DFT results

tetragonal V3Mo2Pd [P4/mmm] by r²SCAN → states at the Fermi level 0.73 per eV per atom
Sr2IrSi [Amm2] by r²SCAN → states at the Fermi level 0.44 per eV per atom
CaRu2Si2 [I4/mmm] by r²SCAN → states at the Fermi level 0.29 per eV per atom
orthorhombic Sc2Co2Ge [Immm] by r²SCAN → states at the Fermi level 0.40 per eV per atom
orthorhombic SrIr2Ga2 [Fddd] by r²SCAN → states at the Fermi level 0.018 per eV per atom
FePt2Al4 [R-3m] by r²SCAN → states at the Fermi level 0.22 per eV per atom
orthorhombic CaYSn2 [Pmc21] by r²SCAN → states at the Fermi level 0.64 per eV per atom
Ta2Au [Fmmm] by r²SCAN → states at the Fermi level 0.56 per eV per atom
monoclinic Na2Tl2IrO6 [C2/m] by r²SCAN → states at the Fermi level 0.25 per eV per atom
CaLa2Ni8Pt [R-3m] by r²SCAN → states at the Fermi level 0.58 per eV per atom
monoclinic Ti2Nb6Rh [C2/m] by r²SCAN → states at the Fermi level 1.17 per eV per atom
monoclinic BaIrO3 [C2/c] by r²SCAN → states at the Fermi level 0.40 per eV per atom